Simulation summary

| crystal | space group | functional | result |
|---|---|---|---|
| Ag₂InBSe₄ | #1 | r²SCAN+rVV10 | unit cell volume (Z = 1) 182.9 Å³ |
| NaTaMoO6 | R3 | r²SCAN | unit cell volume (hexagonal axes, 27 atoms) 342.1 Å³; volume per atom 12.67 Å³ |